Simulation summary

r²SCAN shifted to the HSE06 gap predicts that Ra₃In₄O₉ (R-3m) has an E_onset (direct absorption, α = 1/μm) of 3.12 eV, a computed E_onset − Eg of 0.35 eV, an E_onset (direct absorption, α = 10/μm) of 4.13 eV, an α_direct at λ = 589 nm of 0.00 per μm and an ideal solar conversion efficiency of a 0.5 micron thick PV cell without phonon-assisted absorption of 3.6 %.

r²SCAN shifted to the HSE06 gap predicts that AgGa(SeO₄)₂ (P-3) has an E_onset (direct absorption, α = 1/μm) of 5.04 eV, a computed E_onset − Eg of 0.92 eV, an E_onset (direct absorption, α = 10/μm) of 5.91 eV, an α_direct at λ = 589 nm of 0.00 per μm and an ideal solar conversion efficiency of a 0.5 micron thick PV cell without phonon-assisted absorption of 0.0 %.

r²SCAN+rVV10 shifted to the HSE06 gap predicts that C7H6BNO3 (P21/c) has an E_onset (direct absorption, α = 1/μm) of 4.47 eV, a computed E_onset − Eg of 0.02 eV, an E_onset (direct absorption, α = 10/μm) of 4.50 eV, an α_direct at λ = 589 nm of 0.00 per μm and an ideal solar conversion efficiency of a 0.5 micron thick PV cell without phonon-assisted absorption of 0.0 %.

r²SCAN shifted to the HSE06 gap gives La₃NbO₇ (C222₁) an E_onset (direct absorption, α = 1/μm) of 4.84 eV, a computed E_onset − Eg of 0.34 eV, an E_onset (direct absorption, α = 10/μm) of 5.01 eV, an α_direct at λ = 589 nm of 0.00 per μm and an ideal solar conversion efficiency of a 0.5 micron thick PV cell without phonon-assisted absorption of 0.0 %.

r²SCAN+rVV10 shifted to the HSE06 gap gives MgTeO₃·6H₂O (R3) an E_onset (direct absorption, α = 1/μm) of 5.88 eV, a computed E_onset − Eg of 0.09 eV, an E_onset (direct absorption, α = 10/μm) of 5.88 eV, an α_direct at λ = 589 nm of 0.00 per μm and an ideal solar conversion efficiency of a 0.5 micron thick PV cell without phonon-assisted absorption of 0.0 %.

r²SCAN+U shifted to the HSE06 gap gives MgMn₂O₄ (P2₁) an E_onset (direct absorption, α = 1/μm) of 2.86 eV, a computed E_onset − Eg of 0.10 eV, an E_onset (direct absorption, α = 10/μm) of 3.11 eV, an α_direct at λ = 589 nm of 0.00 per μm and an ideal solar conversion efficiency of a 0.5 micron thick PV cell without phonon-assisted absorption of 6.1 %.

r²SCAN shifted to the HSE06 gap predicts that K₃PO₄ (Pnma) has an E_onset (direct absorption, α = 1/μm) of 6.78 eV, a computed E_onset − Eg of 0.96 eV, an E_onset (direct absorption, α = 10/μm) of 7.41 eV, an α_direct at λ = 589 nm of 0.00 per μm and an ideal solar conversion efficiency of a 0.5 micron thick PV cell without phonon-assisted absorption of 0.0 %.

r²SCAN shifted to the HSE06 gap gives CaSnTeO₆ (P312) an E_onset (direct absorption, α = 1/μm) of 4.96 eV, a computed E_onset − Eg of 0.37 eV, an E_onset (direct absorption, α = 10/μm) of 5.69 eV, an α_direct at λ = 589 nm of 0.00 per μm and an ideal solar conversion efficiency of a 0.5 micron thick PV cell without phonon-assisted absorption of 0.0 %.

r²SCAN shifted to the HSE06 gap predicts that Cu₂AsPO₇ (Cm) has an E_onset (direct absorption, α = 1/μm) of 4.27 eV, a computed E_onset − Eg of 0.09 eV, an E_onset (direct absorption, α = 10/μm) of 4.34 eV, an α_direct at λ = 589 nm of 0.00 per μm and an ideal solar conversion efficiency of a 0.5 micron thick PV cell without phonon-assisted absorption of 0.0 %.

r²SCAN+rVV10 shifted to the HSE06 gap gives Eu₄OI₆ (P6₃mc) an E_onset (direct absorption, α = 1/μm) of 3.24 eV, a computed E_onset − Eg of 0.04 eV, an E_onset (direct absorption, α = 10/μm) of 3.44 eV, an α_direct at λ = 589 nm of 0.00 per μm and an ideal solar conversion efficiency of a 0.5 micron thick PV cell without phonon-assisted absorption of 2.6 %.

r²SCAN+rVV10 shifted to the HSE06 gap gives CsCeSnS₄ (P2₁/m) an E_onset (direct absorption, α = 1/μm) of 3.38 eV, a computed E_onset − Eg of 0.27 eV, an E_onset (direct absorption, α = 10/μm) of 5.33 eV, an α_direct at λ = 589 nm of 0.00 per μm and an ideal solar conversion efficiency of a 0.5 micron thick PV cell without phonon-assisted absorption of 0.7 %.

r²SCAN shifted to the HSE06 gap predicts that Sr7H12Br2 (P-6) has an E_onset (direct absorption, α = 1/μm) of 4.94 eV, a computed E_onset − Eg of 0.15 eV, an E_onset (direct absorption, α = 10/μm) of 5.19 eV, an α_direct at λ = 589 nm of 0.00 per μm and an ideal solar conversion efficiency of a 0.5 micron thick PV cell without phonon-assisted absorption of 0.0 %.

r²SCAN+rVV10 shifted to the HSE06 gap predicts that LiSrSeI (R-3m) has an E_onset (direct absorption, α = 1/μm) of 4.42 eV, a computed E_onset − Eg of 0.40 eV, an E_onset (direct absorption, α = 10/μm) of 4.67 eV, an α_direct at λ = 589 nm of 0.00 per μm and an ideal solar conversion efficiency of a 0.5 micron thick PV cell without phonon-assisted absorption of 0.0 %.

r²SCAN shifted to the HSE06 gap predicts that KTaSi₃O₉ (P-6c2) has an E_onset (direct absorption, α = 1/μm) of 6.08 eV, a computed E_onset − Eg of 0.02 eV, an E_onset (direct absorption, α = 10/μm) of 6.28 eV, an α_direct at λ = 589 nm of 0.00 per μm and an ideal solar conversion efficiency of a 0.5 micron thick PV cell without phonon-assisted absorption of 0.0 %.

r²SCAN shifted to the HSE06 gap predicts that tetragonal scheelite LuNbO₄ has an E_onset (direct absorption, α = 1/μm) of 5.55 eV, a computed E_onset − Eg of 0.20 eV, an E_onset (direct absorption, α = 10/μm) of 5.73 eV, an α_direct at λ = 589 nm of 0.00 per μm and an ideal solar conversion efficiency of a 0.5 micron thick PV cell without phonon-assisted absorption of 0.0 %.

r²SCAN+rVV10 shifted to the HSE06 gap gives C₂₁H₁₆O₃ (P2₁) an E_onset (direct absorption, α = 1/μm) of 3.52 eV, a computed E_onset − Eg of 0.00 eV, an E_onset (direct absorption, α = 10/μm) of 3.60 eV, an α_direct at λ = 589 nm of 0.00 per μm and an ideal solar conversion efficiency of a 0.5 micron thick PV cell without phonon-assisted absorption of 1.1 %.

r²SCAN shifted to the HSE06 gap gives La₄Bi₂O₉ (P1) an E_onset (direct absorption, α = 1/μm) of 3.89 eV, a computed E_onset − Eg of 0.29 eV, an E_onset (direct absorption, α = 10/μm) of 4.37 eV, an α_direct at λ = 589 nm of 0.00 per μm and an ideal solar conversion efficiency of a 0.5 micron thick PV cell without phonon-assisted absorption of 0.1 %.

r²SCAN+rVV10 shifted to the HSE06 gap predicts that C₈H₁₄CuO₁₂ (P2₁) has an E_onset (direct absorption, α = 1/μm) of 5.17 eV, a computed E_onset − Eg of 0.58 eV, an E_onset (direct absorption, α = 10/μm) of 6.00 eV, an α_direct at λ = 589 nm of 0.00 per μm and an ideal solar conversion efficiency of a 0.5 micron thick PV cell without phonon-assisted absorption of 0.0 %.

r²SCAN+rVV10 shifted to the HSE06 gap predicts that Cs2(N3)Cl (P4/mbm) has an E_onset (direct absorption, α = 1/μm) of 5.54 eV, a computed E_onset − Eg of 0.36 eV, an E_onset (direct absorption, α = 10/μm) of 5.88 eV, an α_direct at λ = 589 nm of 0.00 per μm and an ideal solar conversion efficiency of a 0.5 micron thick PV cell without phonon-assisted absorption of 0.0 %.

r²SCAN shifted to the HSE06 gap gives CaAl₂Si₂O₈ (P-1) an E_onset (direct absorption, α = 1/μm) of 7.36 eV, a computed E_onset − Eg of 0.71 eV, an E_onset (direct absorption, α = 10/μm) of 8.26 eV, an α_direct at λ = 589 nm of 0.00 per μm and an ideal solar conversion efficiency of a 0.5 micron thick PV cell without phonon-assisted absorption of 0.0 %.

r²SCAN+U shifted to the HSE06 gap gives PbCd₂CoF₈ (P2/m) an E_onset (direct absorption, α = 1/μm) of 4.86 eV, a computed E_onset − Eg of 0.28 eV, an E_onset (direct absorption, α = 10/μm) of 5.63 eV, an α_direct at λ = 589 nm of 0.00 per μm and an ideal solar conversion efficiency of a 0.5 micron thick PV cell without phonon-assisted absorption of 0.0 %.

r²SCAN shifted to the HSE06 gap predicts that RbSn₂(AsO₄)₃ (R-3c) has an E_onset (direct absorption, α = 1/μm) of 5.15 eV, a computed E_onset − Eg of 0.94 eV, an E_onset (direct absorption, α = 10/μm) of 5.79 eV, an α_direct at λ = 589 nm of 0.00 per μm and an ideal solar conversion efficiency of a 0.5 micron thick PV cell without phonon-assisted absorption of 0.0 %.

r²SCAN shifted to the HSE06 gap gives GaTc3O12 (R3c) an E_onset (direct absorption, α = 1/μm) of 4.80 eV, a computed E_onset − Eg of 0.02 eV, an E_onset (direct absorption, α = 10/μm) of 4.87 eV, an α_direct at λ = 589 nm of 0.00 per μm and an ideal solar conversion efficiency of a 0.5 micron thick PV cell without phonon-assisted absorption of 0.0 %.

r²SCAN shifted to the HSE06 gap predicts that CsLiN₂H₄S₂O₆ (P-1) has an E_onset (direct absorption, α = 1/μm) of 7.95 eV, a computed E_onset − Eg of 0.68 eV, an E_onset (direct absorption, α = 10/μm) of 9.05 eV, an α_direct at λ = 589 nm of 0.00 per μm and an ideal solar conversion efficiency of a 0.5 micron thick PV cell without phonon-assisted absorption of 0.0 %.

r²SCAN shifted to the HSE06 gap gives Ba₄Ti₃O₁₀ (I4/mmm) an E_onset (direct absorption, α = 1/μm) of 3.54 eV, a computed E_onset − Eg of 0.32 eV, an E_onset (direct absorption, α = 10/μm) of 3.98 eV, an α_direct at λ = 589 nm of 0.00 per μm and an ideal solar conversion efficiency of a 0.5 micron thick PV cell without phonon-assisted absorption of 1.2 %.

r²SCAN shifted to the HSE06 gap gives PbGaF₅ (C2/c) an E_onset (direct absorption, α = 1/μm) of 6.61 eV, a computed E_onset − Eg of 0.35 eV, an E_onset (direct absorption, α = 10/μm) of 6.79 eV, an α_direct at λ = 589 nm of 0.00 per μm and an ideal solar conversion efficiency of a 0.5 micron thick PV cell without phonon-assisted absorption of 0.0 %.

r²SCAN+rVV10 shifted to the HSE06 gap predicts that GeBr3Cl (Pmn21) has an E_onset (direct absorption, α = 1/μm) of 4.57 eV, a computed E_onset − Eg of 0.20 eV, an E_onset (direct absorption, α = 10/μm) of 4.72 eV, an α_direct at λ = 589 nm of 0.00 per μm and an ideal solar conversion efficiency of a 0.5 micron thick PV cell without phonon-assisted absorption of 0.0 %.

r²SCAN+rVV10 shifted to the HSE06 gap predicts that InCSO₃F₃ (P-1) has an E_onset (direct absorption, α = 1/μm) of 5.15 eV, a computed E_onset − Eg of 0.28 eV, an E_onset (direct absorption, α = 10/μm) of 5.27 eV, an α_direct at λ = 589 nm of 0.00 per μm and an ideal solar conversion efficiency of a 0.5 micron thick PV cell without phonon-assisted absorption of 0.0 %.

r²SCAN+rVV10 shifted to the HSE06 gap predicts that RbSbCl₆ (C2/c) has an E_onset (direct absorption, α = 1/μm) of 3.52 eV, a computed E_onset − Eg of 0.11 eV, an E_onset (direct absorption, α = 10/μm) of 3.77 eV, an α_direct at λ = 589 nm of 0.00 per μm and an ideal solar conversion efficiency of a 0.5 micron thick PV cell without phonon-assisted absorption of 1.2 %.

r²SCAN shifted to the HSE06 gap predicts that RbNaY₂F₈ (Pmmm) has an E_onset (direct absorption, α = 1/μm) of 9.14 eV, a computed E_onset − Eg of 0.53 eV, an E_onset (direct absorption, α = 10/μm) of 9.79 eV, an α_direct at λ = 589 nm of 0.00 per μm and an ideal solar conversion efficiency of a 0.5 micron thick PV cell without phonon-assisted absorption of 0.0 %.

r²SCAN+rVV10 shifted to the HSE06 gap predicts that SrHgBr4 (I41/a) has an E_onset (direct absorption, α = 1/μm) of 3.34 eV, a computed E_onset − Eg of 0.01 eV, an E_onset (direct absorption, α = 10/μm) of 3.71 eV, an α_direct at λ = 589 nm of 0.00 per μm and an ideal solar conversion efficiency of a 0.5 micron thick PV cell without phonon-assisted absorption of 2.0 %.

r²SCAN+rVV10 shifted to the HSE06 gap gives CaCdCl4 (P2/m) an E_onset (direct absorption, α = 1/μm) of 5.36 eV, a computed E_onset − Eg of 0.10 eV, an E_onset (direct absorption, α = 10/μm) of 6.15 eV, an α_direct at λ = 589 nm of 0.00 per μm and an ideal solar conversion efficiency of a 0.5 micron thick PV cell without phonon-assisted absorption of 0.0 %.